{"formula": "MnOs₆Ga", "sg": "P6̄m2", "case": "same cell size and shape as MnNi₆Ga", "xc": "HISS", "density of states within about 0.2 eV of the Fermi level [states/eV per atom]": 0.620}
{"formula": "Sc3AlO", "sg": "Pm-3m", "case": "on the lattice of Sc3GaO", "xc": "DFT (PBEsol)", "density of states within about 0.2 eV of the Fermi level [states/eV per atom]": 0.605, "Drude plasma energy (mean over directions) [eV]": 3.772, "resistivity times mean free path, ρλ (mean over directions) [10⁻¹⁶ Ω m²]": 13.26}
{"formula": "InSn", "sg": "P4/mmm", "case": "uniaxial strain ∥ [100]: +2%", "xc": "optB88-vdW", "density of states within about 0.2 eV of the Fermi level [states/eV per atom]": 0.551, "mean Fermi velocity [10⁵ m/s]": 10.54}
{"formula": "Sc3NiCu2", "sg": "Cmmm", "case": "+3% biaxial strain in the (001) plane, other dimensions held", "xc": "r2SCAN+rVV10", "density of states within about 0.2 eV of the Fermi level [states/eV per atom]": 0.667, "energy relative to the unstrained cell [meV/atom]": 20.17, "mean in-plane stress, positive in tension [GPa]": 6.178}
{"formula": "Mn2CoSn", "sg": "F-43m", "xc": "r2SCAN meta-GGA", "density of states within about 0.2 eV of the Fermi level [states/eV per atom]": 0.226, "mean Fermi velocity [10⁵ m/s]": 7.627, "spin polarisation near the Fermi level [%]": 45.43, "largest spin moment on one atom [μB]": 3.922}
{"formula": "Ti2Bi", "sg": "I4/mmm", "case": "+3% biaxial strain in the (100) plane", "xc": "r2SCAN meta-GGA", "density of states within about 0.2 eV of the Fermi level [states/eV per atom]": 1.111, "energy relative to the unstrained cell [meV/atom]": 13.77, "mean in-plane stress, positive in tension [GPa]": 3.484}
{"formula": "TiSnPtSe₆", "sg": "P3m1", "case": "uniaxial strain ∥ [11̄00]: +2%", "xc": "r2SCAN+rVV10", "density of states within about 0.2 eV of the Fermi level [states/eV per atom]": 0.164}
{"formula": "NbS", "sg": "P6̄m2", "case": "uniaxial strain ∥ [11̄00]: -0.75%", "xc": "HISS", "density of states within about 0.2 eV of the Fermi level [states/eV per atom]": 0.500, "mean Fermi velocity [10⁵ m/s]": 7.260, "energy relative to the unstrained cell [meV/atom]": 0.611, "uniaxial stress, positive in tension [GPa]": -1.861}
{"formula": "HfPtPdAu", "sg": "I4̄m2", "case": "same cell size and shape as HfPtPdCu", "xc": "r2SCAN+rVV10", "density of states within about 0.2 eV of the Fermi level [states/eV per atom]": 0.259, "mean Fermi velocity [10⁵ m/s]": 7.234}
{"formula": "CuIn2SnBi", "sg": "P3m1", "xc": "DFT-LDA", "density of states within about 0.2 eV of the Fermi level [states/eV per atom]": 0.541}
{"formula": "Mg₃ZnAl₃ (0001) surface", "sg": "P6₃/m", "case": "film thickness 11.7 Å", "xc": "vdW-DF2", "density of states within about 0.2 eV of the Fermi level [states/eV per atom]": 0.372}
{"formula": "RbPdF₆", "case": "slab cut parallel to the (112̄0) plane, ~8 Å thick, indexed on the ordered crystal's axes, outermost F replaced by Cl", "xc": "GAM", "remark": "doubtful: the average over energy may be far from the value at the Fermi level itself, and can even change the other way", "density of states within about 0.2 eV of the Fermi level [states/eV per atom]": 0.702}
{"formula": "CoPt2Pd", "sg": "R-3m", "case": "(11-20) surface, 5.4 Å film", "xc": "WC", "density of states within about 0.2 eV of the Fermi level [states/eV per atom]": 1.364, "spin polarisation near the Fermi level [%]": -22.45, "largest spin moment on one atom [μB]": 2.134}
{"formula": "MgScGa (101̄0) surface", "sg": "P6₃/mmc", "case": "film thickness 12.3 Å", "xc": "optB88-vdW", "remark": "doubtful", "density of states within about 0.2 eV of the Fermi level [states/eV per atom]": 0.840}
{"formula": "Ti₄SiC₂Sb", "sg": "P6̄m2", "xc": "r2SCAN meta-GGA", "density of states within about 0.2 eV of the Fermi level [states/eV per atom]": 0.492}
{"formula": "MoFeCoGe", "sg": "F4̄3m", "xc": "r2SCAN meta-GGA", "density of states within about 0.2 eV of the Fermi level [states/eV per atom]": 0.612, "mean Fermi velocity [10⁵ m/s]": 2.919, "spin polarisation near the Fermi level [%]": 88.39, "shear modulus (Hill average) [GPa]": 75.78, "Young's modulus (Hill average) [GPa]": 204.8, "elastic constant C11 [GPa]": 287.3}